First-principles data

We ran HISS on AuLu2Hf (P4/mmm) and found that its unit cell volume is 96.62 Å³ and its number of formula units Z is 1. When Zn3MgSe4 (C2/m) is calculated with DFT (r2SCAN), the unit cell volume is 310.9 Å³ and the number of formula units Z is 2. When Al2Ti6O (P-3m1) is calculated with vdW-DF3-opt1, the unit cell volume (Z = 1) is 132.9 Å³. We ran DFT (PBEsol) on Al6Zn2Zr3Hf (R3m) and found that its unit cell volume (hexagonal axes) is 608.3 Å³ and its number of atoms in the cell is 36. We ran DFT (PBEsol) on Ru2MoZr3 (P4/mmm) and found that its unit cell volume (6 atoms) is 103.5 Å³. When Cs3Li2GeAsP2 (Cm) is calculated with rev-vdW-DF2, the unit cell volume is 1002 Å³ and the number of formula units Z is 4. We ran DFT (r2SCAN) on AlCuHf (Cmcm) and found that its unit cell volume is 379.2 Å³, its number of atoms in the cell is 24 and its volume per atom is 15.80 Å³. When tetragonal barium molybdate(VI) is calculated with r2SCAN+U, the unit cell volume is 402.5 Å³, the number of atoms in the cell is 24 and the volume per atom is 16.77 Å³. When δ-Ni2Al3 (P-3m1) is calculated with DFT (PBE), the unit cell volume is 69.42 Å³ and the number of atoms in the cell is 5. When SnGaInGe2Te (Pmma) is calculated with r2SCAN+rVV10, the unit cell volume is 348.0 Å³ and the number of atoms in the cell is 12. We ran DFT (r2SCAN) on NbTaLi2O6 (R3) and found that its unit cell volume (hexagonal axes) is 316.2 Å³ and its number of formula units Z is 3. We ran MACE-MPA-0 (machine-learned potential) on InBiLa2O6 (P-6m2) and found that its unit cell volume (Z = 1) is 170.9 Å³ and its volume per atom is 17.09 Å³. We ran DFT (r2SCAN) on MoNbB2 (Pmc21) and found that its unit cell volume (8 atoms) is 86.81 Å³. When IrCoW5Mo (Pmm2) is calculated with DFT (PBE), the unit cell volume is 122.8 Å³ and the number of atoms in the cell is 8. When Na2MgN12 (P2/m) is calculated with DFT (r2SCAN), the unit cell volume (15 atoms) is 215.2 Å³. When ZnSn2HgTe4 (C2/m) is calculated with SOGGA, the unit cell volume is 432.7 Å³ and the number of formula units Z is 2. When In3Co2 (P-3m1) is calculated with SevenNet-l3i5 (machine-learned potential), the unit cell volume (Z = 1) is 90.86 Å³. We ran DFT (r2SCAN) on AgPtMgSr (R3m) and found that its unit cell volume (hexagonal axes) is 289.3 Å³ and its number of atoms in the cell is 12. We ran DFT (PBEsol) on antifluorite dipotassium selenide and found that its unit cell volume (Z = 4) is 440.9 Å³. When ZnMg3S4 (R-3m) is calculated with PET-OMat-S (machine-learned potential), the unit cell volume (hexagonal axes) is 421.6 Å³, the number of formula units Z is 3 and the volume per atom is 17.57 Å³. We ran DFT (r2SCAN) on Sn2GaFe3 (P6/mmm) and found that its unit cell volume is 102.7 Å³ and its number of atoms in the cell is 6. We ran DFT (r2SCAN) on lithium zirconium nitride (P-3m1) and found that its unit cell volume is 50.55 Å³ and its number of formula units Z is 1. We ran DFT (LDA) on β-tritin tetranitride and found that its unit cell volume (Z = 2) is 222.1 Å³ and its volume per atom is 15.87 Å³. When MgP2 (Pna21) is calculated with DFT (r2SCAN), the unit cell volume is 277.3 Å³, the number of formula units Z is 4 and the volume per atom is 23.11 Å³. When MoFe2Sr5O12 (R3) is calculated with r2SCAN+U, the unit cell volume (hexagonal axes, Z = 3) is 807.6 Å³. When Cu4KO3 (P4/mmm) is calculated with MACE-MPA-0 (machine-learned potential), the unit cell volume (Z = 1) is 111.5 Å³. When Ga5N2PSbAs (Cm) is calculated with SevenNet-l3i5 (machine-learned potential), the unit cell volume is 368.0 Å³, the number of atoms in the cell is 20 and the volume per atom is 18.40 Å³. We ran DFT (r2SCAN) on ScRuIn (P-62m) and found that its unit cell volume is 167.8 Å³ and its number of atoms in the cell is 9. We ran DFT (r2SCAN) on Zn2HfMg (P4/mmm) and found that its unit cell volume (Z = 2) is 139.0 Å³. We ran DFT (PBE) on rutile MoO2 (P42/mnm) and found that its unit cell volume is 69.80 Å³ and its number of atoms in the cell is 6. When La4Ge2SSe (Cmmm) is calculated with DFT (PBEsol), the unit cell volume is 441.3 Å³ and the number of formula units Z is 2. We ran HSE06+D3(BJ) on In3GaTe4 (R3m) and found that its unit cell volume (hexagonal axes) is 777.4 Å³ and its number of atoms in the cell is 24.